Computed values

Crystal & Space group & Functional & Result \\
\hline
triclinic C$_{24}$H$_{16}$F$_4$I$_2$N$_2$ & P$\bar{1}$, triclinic & r²SCAN+rVV10 & stiffness coefficient c$_{24}$ -3.2 GPa; stiffness coefficient c$_{25}$ -9.2 GPa; stiffness coefficient c$_{26}$ 11.1 GPa; stiffness coefficient c$_{34}$ -1.7 GPa; stiffness coefficient c$_{35}$ -3.6 GPa; stiffness coefficient c$_{36}$ 2.7 GPa \\
rhombohedral Y$_2$Zn$_{17}$ & R$\bar{3}$m, rhombohedral & DFT (r2SCAN) & stiffness coefficient c$_{11}$ 180 GPa; stiffness coefficient c$_{12}$ 59.4 GPa; stiffness coefficient c$_{13}$ 47.0 GPa; stiffness coefficient c$_{33}$ 192 GPa; stiffness coefficient c$_{44}$ 61.0 GPa; stiffness coefficient c$_{14}$ -2.5 GPa \\
monoclinic Al$_4$Ba$_6$O$_{15}$Sc$_2$ & P2/c, monoclinic & DFT (r2SCAN) & stiffness coefficient c$_{11}$ 142 GPa; stiffness coefficient c$_{12}$ 59.9 GPa; stiffness coefficient c$_{13}$ 82.3 GPa; stiffness coefficient c$_{22}$ 230 GPa; stiffness coefficient c$_{23}$ 66.1 GPa; stiffness coefficient c$_{33}$ 185 GPa \\
orthorhombic AlB$_4$Mo & Immm, orthorhombic & DFT (r2SCAN) & stiffness coefficient c$_{11}$ 610 GPa; stiffness coefficient c$_{12}$ 134 GPa; stiffness coefficient c$_{13}$ 92.5 GPa; stiffness coefficient c$_{22}$ 607 GPa; stiffness coefficient c$_{23}$ 127 GPa; stiffness coefficient c$_{33}$ 412 GPa \\
monoclinic PtYZn$_{11}$ & C2/m, monoclinic & DFT (r2SCAN) & stiffness coefficient c$_{46}$ 3.3 GPa \\
orthorhombic CaGa$_4$LaRh$_2$ & Amm2, orthorhombic & DFT (r2SCAN) & stiffness coefficient c$_{44}$ 15.4 GPa; stiffness coefficient c$_{55}$ 36.1 GPa; stiffness coefficient c$_{66}$ 63.7 GPa \\
Ba2SeS & I41/amd & r²SCAN+rVV10 & stiffness coefficient c$_{11}$ 99.8 GPa; stiffness coefficient c$_{12}$ 14.9 GPa; stiffness coefficient c$_{13}$ 15.2 GPa; stiffness coefficient c$_{33}$ 101 GPa; stiffness coefficient c$_{44}$ 17.3 GPa; stiffness coefficient c$_{66}$ 17.1 GPa \\
Ca2IrIn8 & P4/mmm & DFT (r2SCAN) & stiffness coefficient c$_{11}$ 105 GPa; stiffness coefficient c$_{12}$ 30.5 GPa; stiffness coefficient c$_{13}$ 38.0 GPa; stiffness coefficient c$_{33}$ 88.1 GPa; stiffness coefficient c$_{44}$ 35.5 GPa; stiffness coefficient c$_{66}$ 29.4 GPa \\
trigonal LaO$_6$SbSn & P312, trigonal & DFT (r2SCAN) & stiffness coefficient c$_{11}$ 261 GPa; stiffness coefficient c$_{12}$ 130 GPa; stiffness coefficient c$_{13}$ 94.0 GPa; stiffness coefficient c$_{33}$ 162 GPa; stiffness coefficient c$_{44}$ 59.4 GPa; stiffness coefficient c$_{15}$ 21.3 GPa \\
orthorhombic Al$_2$BaPt & Cmcm, orthorhombic & DFT (r2SCAN) & stiffness coefficient c$_{11}$ 143 GPa; stiffness coefficient c$_{12}$ 31.8 GPa; stiffness coefficient c$_{13}$ 47.4 GPa; stiffness coefficient c$_{22}$ 80.7 GPa; stiffness coefficient c$_{23}$ 41.6 GPa; stiffness coefficient c$_{33}$ 111 GPa \\
orthorhombic Hf$_3$S$_4$ & Cmmm, orthorhombic & DFT (r2SCAN) & stiffness coefficient c$_{44}$ 31.0 GPa; stiffness coefficient c$_{55}$ 104 GPa; stiffness coefficient c$_{66}$ 34.7 GPa \\
dolomite-type B$_2$O$_6$SnSr & - & DFT (r2SCAN) & stiffness coefficient c$_{15}$ -16.5 GPa \\
monoclinic H$_2$K$_2$Mn$_3$O$_{10}$V$_2$ & C2/m, monoclinic & r²SCAN+U & stiffness coefficient c$_{11}$ 101 GPa; stiffness coefficient c$_{12}$ 34.6 GPa; stiffness coefficient c$_{13}$ 43.7 GPa; stiffness coefficient c$_{22}$ 123 GPa; stiffness coefficient c$_{23}$ 47.2 GPa; stiffness coefficient c$_{33}$ 134 GPa \\
monoclinic B$_5$Ca$_2$Os$_3$ & C2, monoclinic & DFT (r2SCAN) & stiffness coefficient c$_{46}$ 0.5 GPa \\
Y2Pd3Al9 & C2/c & DFT (r2SCAN) & stiffness coefficient c$_{44}$ 68.6 GPa; stiffness coefficient c$_{55}$ 68.2 GPa; stiffness coefficient c$_{66}$ 76.1 GPa \\
monoclinic CaLa$_5$Y$_6$ & C2/m, monoclinic & DFT (r2SCAN) & stiffness coefficient c$_{11}$ 65.8 GPa; stiffness coefficient c$_{12}$ 6.6 GPa; stiffness coefficient c$_{13}$ 14.9 GPa; stiffness coefficient c$_{22}$ 61.0 GPa; stiffness coefficient c$_{23}$ 20.9 GPa; stiffness coefficient c$_{33}$ 58.3 GPa \\
monoclinic Cu$_4$RhZn & C2/m, monoclinic & DFT (r2SCAN) & stiffness coefficient c$_{46}$ 1.0 GPa \\
cubic AsO$_6$ScSr$_2$ & Fm$\bar{3}$m, cubic & DFT (r2SCAN) & stiffness coefficient c$_{11}$ 322 GPa; stiffness coefficient c$_{12}$ 97.9 GPa; stiffness coefficient c$_{44}$ 114 GPa \\
monoclinic La$_2$O$_{11}$Te$_4$ & C2/c, monoclinic & DFT (r2SCAN) & stiffness coefficient c$_{46}$ -8.3 GPa \\
orthorhombic Mn$_3$Pd$_4$Pt & Cmmm, orthorhombic & DFT (r2SCAN) & stiffness coefficient c$_{44}$ 84.4 GPa; stiffness coefficient c$_{55}$ 91.4 GPa; stiffness coefficient c$_{66}$ 103 GPa \\
monoclinic RuTa$_6$W$_3$ & P2$_1$/m, monoclinic & DFT (r2SCAN) & stiffness coefficient c$_{11}$ 360 GPa; stiffness coefficient c$_{12}$ 197 GPa; stiffness coefficient c$_{13}$ 193 GPa; stiffness coefficient c$_{22}$ 356 GPa; stiffness coefficient c$_{23}$ 200 GPa; stiffness coefficient c$_{33}$ 360 GPa \\
ScZrCuZn & F-43m & DFT (r2SCAN) & stiffness coefficient c$_{11}$ 134 GPa; stiffness coefficient c$_{12}$ 86.5 GPa; stiffness coefficient c$_{44}$ 59.6 GPa \\
monoclinic Se$_2$Te & C2/m, monoclinic & r²SCAN+rVV10 & stiffness coefficient c$_{46}$ -6.3 GPa \\
triclinic CuFe$_3$Mn$_2$O$_{24}$P$_6$ & P1, triclinic & r²SCAN+U & stiffness coefficient c$_{44}$ 50.9 GPa; stiffness coefficient c$_{55}$ 40.6 GPa; stiffness coefficient c$_{66}$ 55.7 GPa; stiffness coefficient c$_{14}$ -12.6 GPa; stiffness coefficient c$_{15}$ -0.6 GPa; stiffness coefficient c$_{16}$ 16.1 GPa \\
orthorhombic AlB$_2$CrMn & Amm2, orthorhombic & DFT (r2SCAN) & stiffness coefficient c$_{44}$ 166 GPa; stiffness coefficient c$_{55}$ 166 GPa; stiffness coefficient c$_{66}$ 206 GPa \\
La3Mg2Al & P4/mmm & DFT (r2SCAN) & stiffness coefficient c$_{11}$ 49.9 GPa; stiffness coefficient c$_{12}$ 30.0 GPa; stiffness coefficient c$_{13}$ 31.3 GPa; stiffness coefficient c$_{33}$ 48.8 GPa; stiffness coefficient c$_{44}$ 37.0 GPa; stiffness coefficient c$_{66}$ 37.7 GPa \\
hexagonal In$_3$La$_3$Pt$_2$Zn & P$\bar{6}$2m, hexagonal & DFT (r2SCAN) & stiffness coefficient c$_{11}$ 122 GPa; stiffness coefficient c$_{12}$ 48.3 GPa; stiffness coefficient c$_{13}$ 69.0 GPa; stiffness coefficient c$_{33}$ 125 GPa; stiffness coefficient c$_{44}$ 45.9 GPa \\
triclinic Ge$_2$Mn$_{13}$ & P$\bar{1}$, triclinic & DFT (r2SCAN) & stiffness coefficient c$_{44}$ 65.1 GPa; stiffness coefficient c$_{55}$ 66.1 GPa; stiffness coefficient c$_{66}$ 35.3 GPa; stiffness coefficient c$_{14}$ -12.4 GPa; stiffness coefficient c$_{15}$ -11.2 GPa; stiffness coefficient c$_{16}$ -2.9 GPa \\
monoclinic B$_3$H$_{12}$NaZn & P2$_1$/c, monoclinic & DFT (r2SCAN) & stiffness coefficient c$_{46}$ 1.8 GPa \\
tetragonal Ag$_2$AuMg$_2$Sc$_2$Zn & P$\bar{4}$m2, tetragonal & DFT (r2SCAN) & stiffness coefficient c$_{11}$ 146 GPa; stiffness coefficient c$_{12}$ 36.2 GPa; stiffness coefficient c$_{13}$ 71.9 GPa; stiffness coefficient c$_{33}$ 110 GPa; stiffness coefficient c$_{44}$ 55.6 GPa; stiffness coefficient c$_{66}$ 19.4 GPa \\
triclinic C$_{26}$H$_{31}$NO$_3$ & P1, triclinic & r²SCAN+rVV10 & stiffness coefficient c$_{11}$ 20.2 GPa; stiffness coefficient c$_{12}$ 8.4 GPa; stiffness coefficient c$_{13}$ 5.7 GPa; stiffness coefficient c$_{22}$ 21.0 GPa; stiffness coefficient c$_{23}$ 11.7 GPa; stiffness coefficient c$_{33}$ 25.5 GPa \\
monoclinic Co$_2$Ge$_3$O$_8$ & C2/m, monoclinic & r²SCAN+U & stiffness coefficient c$_{11}$ 225 GPa; stiffness coefficient c$_{12}$ 87.0 GPa; stiffness coefficient c$_{13}$ 111 GPa; stiffness coefficient c$_{22}$ 377 GPa; stiffness coefficient c$_{23}$ 126 GPa; stiffness coefficient c$_{33}$ 313 GPa \\